First-principles data

## Ti2GaN (P63/mmc), -0.8% uniaxial strain along [1-100]
AM05 results
density of states within about 0.2 eV of the Fermi level: 0.403 states/eV per atom

## TiWCSi (R3m), -2.4% (0001) biaxial strain
rSCAN results
density of states within about 0.2 eV of the Fermi level: 0.772 states/eV per atom
mean Fermi velocity: 3.951 10⁵ m/s

## CuPtPd4Au2 (I4/mmm)
r2SCAN+rVV10 results
density of states within about 0.2 eV of the Fermi level: 0.899 states/eV per atom

## ScGaAl, (001) film, about 8 Å thick (on the ordered crystal's own axes)
DFT-HSE06 results
density of states within about 0.2 eV of the Fermi level: 0.348 states/eV per atom

## V6Ge2P (P-62m)
r2SCAN-L results
density of states within about 0.2 eV of the Fermi level: 1.047 states/eV per atom

## Au3InSb2 (I4/mmm)
MN12-SX results
density of states within about 0.2 eV of the Fermi level: 0.282 states/eV per atom

## BaPbSe3 (I4/mcm)
DFT-PBEsol results
density of states within about 0.2 eV of the Fermi level: 0.113 states/eV per atom

## SrCaSi4 (I-4m2)
DFT-r2SCAN results
density of states within about 0.2 eV of the Fermi level: 0.271 states/eV per atom
Drude plasma energy (mean over directions): 3.877 eV
Drude plasma energy (in the basal plane): 4.248 eV
Drude plasma energy (along c): 3.003 eV
resistivity times mean free path, ρλ (mean over directions): 23.14 10⁻¹⁶ Ω m²
resistivity times mean free path, ρλ (in the basal plane): 19.88 10⁻¹⁶ Ω m²

## Si5C3 (P-4m2)
GFN1-xTB (tight binding) results
density of states within about 0.2 eV of the Fermi level: 0.405 states/eV per atom

## WFe4 (I4/mmm)
DFT-HSE06 results
density of states within about 0.2 eV of the Fermi level: 0.446 states/eV per atom
spin polarisation near the Fermi level: -18.11 %
largest spin moment on one atom: 3.064 μB

## YAg2Al (Fm-3m), (110) surface, 11.9-Å-thick slab
r2SCAN+rVV10 results
density of states within about 0.2 eV of the Fermi level: 0.480 states/eV per atom

## RhInBi (F-43m)
DFT-HSE06 results
density of states within about 0.2 eV of the Fermi level: 0.351 states/eV per atom
mean Fermi velocity: 9.147 10⁵ m/s

## NiAuAg2 (R3m)
DFT-r2SCAN results
density of states within about 0.2 eV of the Fermi level: 0.608 states/eV per atom
mean Fermi velocity: 4.943 10⁵ m/s
spin polarisation near the Fermi level: -55.70 %
largest spin moment on one atom: 0.878 μB

## TiIr2 (Cmmm), (010) surface, 17.7-Å-thick slab
DFT-r2SCAN results
density of states within about 0.2 eV of the Fermi level: 0.688 states/eV per atom

## WAlO4 (Cmmm), +2% biaxial strain in the (001) plane, other dimensions held
r2SCAN-L results
density of states within about 0.2 eV of the Fermi level: 0.192 states/eV per atom
energy relative to the unstrained cell: 13.55 meV/atom
mean in-plane stress, positive in tension: 11.15 GPa

## BaPdGe3 (I4mm), at 2 GPa
r2SCAN-L results
density of states within about 0.2 eV of the Fermi level: 0.403 states/eV per atom

## LaMnIn5 (P4/mmm), -1% (100) biaxial strain
DFT-PBEsol results
density of states within about 0.2 eV of the Fermi level: 0.626 states/eV per atom
spin polarisation near the Fermi level: -30.52 %
largest spin moment on one atom: 2.787 μB
energy relative to the unstrained cell: 2.513 meV/atom
mean in-plane stress, positive in tension: -1.434 GPa

## NiOBr (Pmmn)
r2SCAN+rVV10+SOC results
density of states within about 0.2 eV of the Fermi level: 0.344 states/eV per atom
largest spin moment on one atom: 0.995 μB
largest orbital moment on one atom, in size: 0.048 μB

## B2 RuAl (Pm-3m), +3% shear strain between [001] and [110]
DFT-PBEsol results
density of states within about 0.2 eV of the Fermi level: 0.779 states/eV per atom
mean Fermi velocity: 5.630 10⁵ m/s
energy relative to the unstrained cell: 5.186 meV/atom
shear stress: 4.181 GPa

## Pd3In2 (I4/mmm)
DFT-HSE06 results
density of states within about 0.2 eV of the Fermi level: 0.280 states/eV per atom

## SrGaBi (Pnma), (100) surface, 12.5-Å-thick slab
rev-vdW-DF2 results
density of states within about 0.2 eV of the Fermi level: 0.353 states/eV per atom

## B19 TiPt (Pmma), -2% (001) biaxial strain
DFT-HSE06 results
density of states within about 0.2 eV of the Fermi level: 0.656 states/eV per atom
mean Fermi velocity: 4.649 10⁵ m/s
energy relative to the unstrained cell: 18.13 meV/atom
mean in-plane stress, positive in tension: -9.763 GPa

## Pt2IrZn (Cmmm)
DFT-r2SCAN results
density of states within about 0.2 eV of the Fermi level: 0.659 states/eV per atom
mean Fermi velocity: 5.782 10⁵ m/s
Drude plasma energy (mean over directions): 7.367 eV
resistivity times mean free path, ρλ (mean over directions): 6.516 10⁻¹⁶ Ω m²

## Ti4TaRu5 (P4/mmm), (110) surface, 8.7-Å-thick slab
vdW-DF3-opt2 results
density of states within about 0.2 eV of the Fermi level: 0.716 states/eV per atom